Hg$_2$SeTe in I2$_1$2$_1$2$_1$, no. 24 by DFT (PBEsol) => unit-cell volume 1014 Å³, number of formula units Z 8, volume per atom 31.68 Å³
Sr2AlGaSi2H2 in #6 by DFT (PBEsol) => unit-cell volume 146.0 Å³, number of atoms in the cell 8, volume per atom 18.25 Å³
Ge$_{13}$C in I$\bar{4}$m2, no. 119 by DFT (r2SCAN) => unit cell volume 591.1 Å³, number of atoms in the cell 28, volume per atom 21.11 Å³
Ba$_2$(CN$_2$)Cl$_2$ in C2/m, no. 12 by r2SCAN+rVV10 => unit cell volume 342.0 Å³, number of formula units Z 2
CaLa$_4$Zn$_5$ in P4/mmm, no. 123 by DFT (r2SCAN) => volume of the conventional unit cell 261.5 Å³, number of formula units Z 1, volume per atom 26.15 Å³
Pd$_4$CuAuSn$_4$ in C2/m, no. 12 by DFT (PBEsol) => volume of the conventional unit cell 375.7 Å³, number of atoms in the cell 20
PbZnSe2 in Pmmn by rev-vdW-DF2 => conventional cell volume 217.5 Å³, number of atoms in the cell 8
TiP-type zirconium monophosphide by DFT (PBEsol) => cell volume V 145.0 Å³, number of formula units Z 4
Pb$_3$Si in P$\bar{4}$m2, no. 115 by DFT (r2SCAN) => volume of the unit cell (4 atoms) 142.6 Å³
Hf2GeSiTe2 in P-4m2 by DFT (r2SCAN) (remark: doubtful: it relaxed to a cell whose proportions differ from the given one's by over 8%) => unit-cell volume 139.2 Å³, number of formula units Z 1
Ag$_2$CdZrSe$_2$Te$_2$ in Fmm2, no. 42 by PET-OMAD-S (machine-learned potential) => volume of the conventional unit cell (32 atoms) 949.8 Å³
CuFeInO4 in Cm by r2SCAN+U => volume of the conventional unit cell 164.1 Å³, number of formula units Z 2, volume per atom 11.72 Å³
Mg$_2$RhH$_6$ in I4/m, no. 87 by DFT (r2SCAN) => unit cell volume 143.5 Å³, number of atoms in the cell 18
Ag$_3$Zn$_4$Al$_4$ in P$\bar{1}$, no. 2 by PET-OMAD-S (machine-learned potential) => conventional cell volume 170.3 Å³, number of formula units Z 1, volume per atom 15.48 Å³
Ga5N3Se3 in Pmm2 by BEEF-vdW => cell volume V 187.8 Å³, number of atoms in the cell 11, volume per atom 17.07 Å³
ordered Sn$_{0.125}$Si$_{0.875}$ in Cm, no. 8 by DFT (r2SCAN) => unit cell volume 347.7 Å³, number of atoms in the cell 16
Nb3Ge2Sn in P3m1 by PET-OMat-S (machine-learned potential) => conventional cell volume (12 atoms) 264.2 Å³
ScMgRh$_4$Tl$_2$ in P4/mmm, no. 123 by DFT (r2SCAN) => unit cell volume (8 atoms) 131.6 Å³, volume per atom 16.45 Å³
Ba2FeNbO6 in Fm-3m by CHGNet 0.3.0 (machine-learned potential) (remark: not the ground state) => volume of the conventional unit cell 555.0 Å³, number of formula units Z 4, volume per atom 13.87 Å³
La3RhAg in Cmcm by DFT (r2SCAN) => cell volume V 585.4 Å³, number of formula units Z 4, volume per atom 29.27 Å³
SrCdGeS4 in I-4 by DFT (r2SCAN) => volume of the conventional unit cell 345.8 Å³, number of formula units Z 2
BaCdF$_2$Cl$_2$ in R$\bar{3}$m, no. 166 by DFT (PBEsol) => unit cell volume (hexagonal axes, Z = 3) 429.1 Å³, volume per atom 23.84 Å³
C12H4F4Br2O2 in P-1 by DFT (LDA) (remark: doubtful: the cell isn't fully relaxed) => unit-cell volume (24 atoms) 282.2 Å³
NaYMnWO$_6$ in P$\bar{1}$, no. 2 by DFT (r2SCAN) => unit cell volume (20 atoms) 234.6 Å³, volume per atom 11.73 Å³